Mg3Pd2Ga2 (R-3m) / DFT-r2SCAN / E_above_hull: 1 meV per atom / atomisation energy per atom: 3.26 eV atom⁻¹ / DOS(E<sub>F</sub>): 0.24 per eV per atom / Sommerfeld parameter γ from the bare DOS at E<sub>F</sub>: 3.92 mJ/(mol K²) / D<sub>calc</sub>: 5.92 g/cm^3
Pt<sub>2</sub>Co (I4/mmm, #139) / DFT-r2SCAN / E_above_hull: 0.0 meV per atom / atomisation energy per atom: 5.52 eV atom⁻¹ / DOS(E<sub>F</sub>): 0.63 per eV per atom / Sommerfeld parameter γ from the bare DOS at E<sub>F</sub>: 4.44 mJ/(mol K²) / D<sub>calc</sub>: 17.73 g/cm^3 / formation energy per atom including spin-orbit coupling: -0.135 eV atom⁻¹
BiPd<sub>4</sub>Ba<sub>2</sub>Sb<sub>3</sub> (P-4m2, #115) / r²SCAN+rVV10 / E_above_hull: 2 meV per atom / atomisation energy per atom: 4.15 eV atom⁻¹ / DOS(E<sub>F</sub>): 0.46 per eV per atom / Sommerfeld parameter γ from the bare DOS at E<sub>F</sub>: 10.9 mJ/(mol K²) / D<sub>calc</sub>: 8.60 g/cm^3 / formation energy per atom including spin-orbit coupling: -0.826 eV atom⁻¹
Rh<sub>2</sub>PdCuO<sub>6</sub> (Cmmm, #65) / DFT-r2SCAN / E_above_hull: 85 meV per atom / atomisation energy per atom: 4.36 eV atom⁻¹ / DOS(E<sub>F</sub>): 0.31 per eV per atom / Sommerfeld parameter γ from the bare DOS at E<sub>F</sub>: 7.4 mJ/(mol K²) / D<sub>calc</sub>: 7.16 g/cm^3
CeK<sub>2</sub>CsCl<sub>8</sub> (P2/m, #10) / r²SCAN+rVV10 / E_above_hull: 39 meV per atom / atomisation energy per atom: 3.61 eV atom⁻¹ / DOS(E<sub>F</sub>): 0.09 per eV per atom / Sommerfeld parameter γ from the bare DOS at E<sub>F</sub>: 2.6 mJ/(mol K²) / D<sub>calc</sub>: 2.98 g/cm^3
Mg<sub>6</sub>Ca<sub>6</sub>Sr (Immm, #71) / DFT-r2SCAN / E_above_hull: 54 meV per atom / atomisation energy per atom: 1.93 eV atom⁻¹ / DOS(E<sub>F</sub>): 0.80 per eV per atom / Sommerfeld parameter γ from the bare DOS at E<sub>F</sub>: 24.7 mJ/(mol K²) / D<sub>calc</sub>: 1.79 g/cm^3
Pt<sub>6</sub>NiCo (P4/mmm, #123) / DFT-r2SCAN / E_above_hull: 7 meV per atom / atomisation energy per atom: 5.54 eV atom⁻¹ / DOS(E<sub>F</sub>): 1.16 per eV per atom / Sommerfeld parameter γ from the bare DOS at E<sub>F</sub>: 21.76 mJ/(mol K²) / D<sub>calc</sub>: 18.61 g/cm^3 / formation energy per atom including spin-orbit coupling: -0.099 eV atom⁻¹
AlTa<sub>3</sub>C (Cmcm, #63) / DFT-r2SCAN / E_above_hull: 34 meV per atom / atomisation energy per atom: 7.53 eV atom⁻¹ / DOS(E<sub>F</sub>): 0.34 per eV per atom / Sommerfeld parameter γ from the bare DOS at E<sub>F</sub>: 4.05 mJ/(mol K²) / D<sub>calc</sub>: 13.08 g/cm^3 / formation energy per atom including spin-orbit coupling: -0.529 eV atom⁻¹
Sn<sub>4</sub>Ag<sub>6</sub>Ba (P-6m2, #187) / DFT-r2SCAN / E_above_hull: 88 meV per atom / atomisation energy per atom: 3.05 eV atom⁻¹ / DOS(E<sub>F</sub>): 0.42 per eV per atom / Sommerfeld parameter γ from the bare DOS at E<sub>F</sub>: 11.0 mJ/(mol K²) / D<sub>calc</sub>: 8.20 g/cm^3 / formation energy per atom including spin-orbit coupling: -0.112 eV atom⁻¹
Rh<sub>2</sub>NbTi (P4/mmm, #123) / DFT-r2SCAN / E_above_hull: 0.0 meV per atom / atomisation energy per atom: 6.16 eV atom⁻¹ / DOS(E<sub>F</sub>): 0.40 per eV per atom / Sommerfeld parameter γ from the bare DOS at E<sub>F</sub>: 3.80 mJ/(mol K²) / D<sub>calc</sub>: 9.47 g/cm^3
Zn<sub>2</sub>La<sub>3</sub>Si<sub>2</sub> (Immm, #71) / DFT-r2SCAN / E_above_hull: 0.0 meV per atom / atomisation energy per atom: 4.10 eV atom⁻¹ / DOS(E<sub>F</sub>): 0.41 per eV per atom / Sommerfeld parameter γ from the bare DOS at E<sub>F</sub>: 6.72 mJ/(mol K²) / D<sub>calc</sub>: 5.73 g/cm^3
Pd2CuSi4 (R-3m) / DFT-r2SCAN / E_above_hull: 169 meV per atom / atomisation energy per atom: 4.53 eV atom⁻¹ / DOS(E<sub>F</sub>): 0.31 per eV per atom / Sommerfeld parameter γ from the bare DOS at E<sub>F</sub>: 5.11 mJ/(mol K²) / D<sub>calc</sub>: 6.08 g/cm^3
V<sub>4</sub>Ta<sub>2</sub>C<sub>3</sub>As<sub>3</sub> (C2/c, #15) / DFT-r2SCAN / E_above_hull: 30 meV per atom / atomisation energy per atom: 6.13 eV atom⁻¹ / DOS(E<sub>F</sub>): 0.46 per eV per atom / Sommerfeld parameter γ from the bare DOS at E<sub>F</sub>: 13.1 mJ/(mol K²) / D<sub>calc</sub>: 9.02 g/cm^3 / formation energy per atom including spin-orbit coupling: -0.628 eV atom⁻¹
NiCoY (Imma, #74) / DFT-r2SCAN / E_above_hull: 60 meV per atom / atomisation energy per atom: 4.71 eV atom⁻¹ / DOS(E<sub>F</sub>): 0.71 per eV per atom / Sommerfeld parameter γ from the bare DOS at E<sub>F</sub>: 5.04 mJ/(mol K²) / D<sub>calc</sub>: 7.46 g/cm^3
CrZn2 (C2/m) / DFT-r2SCAN / E_above_hull: 101 meV per atom / atomisation energy per atom: 2.16 eV atom⁻¹ / DOS(E<sub>F</sub>): 0.29 per eV per atom / Sommerfeld parameter γ from the bare DOS at E<sub>F</sub>: 2.04 mJ/(mol K²) / D<sub>calc</sub>: 7.11 g/cm^3
CaCu3 (R-3m) / DFT-r2SCAN / E_above_hull: 11 meV per atom / atomisation energy per atom: 3.54 eV atom⁻¹ / DOS(E<sub>F</sub>): 0.37 per eV per atom / Sommerfeld parameter γ from the bare DOS at E<sub>F</sub>: 3.48 mJ/(mol K²) / D<sub>calc</sub>: 6.06 g/cm^3
InScGe (Cmcm, #63) / DFT-r2SCAN / E_above_hull: 133 meV per atom / atomisation energy per atom: 3.90 eV atom⁻¹ / DOS(E<sub>F</sub>): 0.33 per eV per atom / Sommerfeld parameter γ from the bare DOS at E<sub>F</sub>: 2.31 mJ/(mol K²) / D<sub>calc</sub>: 6.18 g/cm^3
Sc4BiSb2Se (P2/m) / DFT-r2SCAN / E_above_hull: 33 meV per atom / atomisation energy per atom: 4.46 eV atom⁻¹ / DOS(E<sub>F</sub>): 0.30 per eV per atom / Sommerfeld parameter γ from the bare DOS at E<sub>F</sub>: 5.68 mJ/(mol K²) / D<sub>calc</sub>: 5.99 g/cm^3 / formation energy per atom including spin-orbit coupling: -1.204 eV atom⁻¹
Ir<sub>3</sub>Ni<sub>2</sub>Y (P6/mmm, #191) / DFT-r2SCAN / E_above_hull: 11 meV per atom / atomisation energy per atom: 6.24 eV atom⁻¹ / DOS(E<sub>F</sub>): 0.77 per eV per atom / Sommerfeld parameter γ from the bare DOS at E<sub>F</sub>: 10.86 mJ/(mol K²) / D<sub>calc</sub>: 13.89 g/cm^3 / formation energy per atom including spin-orbit coupling: -0.457 eV atom⁻¹
MnScGe<sub>2</sub> (Immm, #71) / DFT-r2SCAN / E_above_hull: 7 meV per atom / atomisation energy per atom: 4.30 eV atom⁻¹ / DOS(E<sub>F</sub>): 0.47 per eV per atom / Sommerfeld parameter γ from the bare DOS at E<sub>F</sub>: 4.44 mJ/(mol K²) / D<sub>calc</sub>: 6.00 g/cm^3
Au<sub>6</sub>Pd<sub>5</sub>Zr (Cmmm, #65) / DFT-r2SCAN / E_above_hull: 42 meV per atom / atomisation energy per atom: 4.21 eV atom⁻¹ / DOS(E<sub>F</sub>): 0.41 per eV per atom / Sommerfeld parameter γ from the bare DOS at E<sub>F</sub>: 11.6 mJ/(mol K²) / D<sub>calc</sub>: 15.08 g/cm^3 / formation energy per atom including spin-orbit coupling: -0.328 eV atom⁻¹
TiFeNiAl (F-43m) / DFT-r2SCAN / E_above_hull: 0.0 meV per atom / atomisation energy per atom: 4.88 eV atom⁻¹ / DOS(E<sub>F</sub>): 0.41 per eV per atom / Sommerfeld parameter γ from the bare DOS at E<sub>F</sub>: 3.84 mJ/(mol K²) / D<sub>calc</sub>: 6.29 g/cm^3
Pu<sub>7</sub>SeBr<sub>12</sub> (R-3, #148) / r²SCAN+U / E_above_hull: 19 meV per atom / DOS(E<sub>F</sub>): 0.23 per eV per atom / Sommerfeld parameter γ from the bare DOS at E<sub>F</sub>: 11.0 mJ/(mol K²) / D<sub>calc</sub>: 6.45 g/cm^3
ScYb<sub>2</sub>SbO<sub>6</sub> (P2<sub>1</sub>/c, #14) / DFT-r2SCAN / E_above_hull: 168 meV per atom / atomisation energy per atom: 5.68 eV atom⁻¹ / DOS(E<sub>F</sub>): 0.44 per eV per atom / Sommerfeld parameter γ from the bare DOS at E<sub>F</sub>: 10.3 mJ/(mol K²) / D<sub>calc</sub>: 8.16 g/cm^3 / formation energy per atom including spin-orbit coupling: -2.910 eV atom⁻¹
Ti5TaIn2 (I4/mmm) / DFT-r2SCAN / E_above_hull: 20 meV per atom / atomisation energy per atom: 4.69 eV atom⁻¹ / DOS(E<sub>F</sub>): 0.70 per eV per atom / Sommerfeld parameter γ from the bare DOS at E<sub>F</sub>: 13.20 mJ/(mol K²) / D<sub>calc</sub>: 7.37 g/cm^3 / formation energy per atom including spin-orbit coupling: -0.171 eV atom⁻¹
TiPt12Zn3 (P4/mmm) / DFT-r2SCAN / E_above_hull: 2 meV per atom / atomisation energy per atom: 5.36 eV atom⁻¹ / DOS(E<sub>F</sub>): 0.75 per eV per atom / Sommerfeld parameter γ from the bare DOS at E<sub>F</sub>: 28.3 mJ/(mol K²) / D<sub>calc</sub>: 18.1 g/cm^3 / formation energy per atom including spin-orbit coupling: -0.506 eV atom⁻¹
SrY2Ag (P4mm) / DFT-r2SCAN / E_above_hull: 85 meV per atom / atomisation energy per atom: 3.31 eV atom⁻¹ / DOS(E<sub>F</sub>): 0.49 per eV per atom / Sommerfeld parameter γ from the bare DOS at E<sub>F</sub>: 4.64 mJ/(mol K²) / D<sub>calc</sub>: 4.76 g/cm^3
Mo<sub>2</sub>Ti<sub>3</sub>Zr (P4/mmm, #123) / DFT-r2SCAN / E_above_hull: 83 meV per atom / atomisation energy per atom: 5.17 eV atom⁻¹ / DOS(E<sub>F</sub>): 1.55 per eV per atom / Sommerfeld parameter γ from the bare DOS at E<sub>F</sub>: 21.90 mJ/(mol K²) / D<sub>calc</sub>: 6.83 g/cm^3
ScMg2Rh (I4/mmm) / DFT-r2SCAN / E_above_hull: 50 meV per atom / atomisation energy per atom: 3.71 eV atom⁻¹ / DOS(E<sub>F</sub>): 0.37 per eV per atom / Sommerfeld parameter γ from the bare DOS at E<sub>F</sub>: 3.52 mJ/(mol K²) / D<sub>calc</sub>: 4.23 g/cm^3
Ag<sub>4</sub>Pd<sub>3</sub> (C2/m, #12) / DFT-r2SCAN / E_above_hull: 88 meV per atom / atomisation energy per atom: 3.39 eV atom⁻¹ / DOS(E<sub>F</sub>): 0.44 per eV per atom / Sommerfeld parameter γ from the bare DOS at E<sub>F</sub>: 7.21 mJ/(mol K²) / D<sub>calc</sub>: 10.75 g/cm^3
Rh<sub>3</sub>MnCa<sub>2</sub>Ge<sub>4</sub> (P-4m2, #115) / DFT-r2SCAN / E_above_hull: 117 meV per atom / atomisation energy per atom: 4.59 eV atom⁻¹ / DOS(E<sub>F</sub>): 0.57 per eV per atom / Sommerfeld parameter γ from the bare DOS at E<sub>F</sub>: 13.4 mJ/(mol K²) / D<sub>calc</sub>: 6.75 g/cm^3
In<sub>3</sub>Mg<sub>3</sub>Ba (Pmmn, #59) / DFT-r2SCAN / E_above_hull: 7 meV per atom / atomisation energy per atom: 2.41 eV atom⁻¹ / DOS(E<sub>F</sub>): 0.35 per eV per atom / Sommerfeld parameter γ from the bare DOS at E<sub>F</sub>: 5.67 mJ/(mol K²) / D<sub>calc</sub>: 4.81 g/cm^3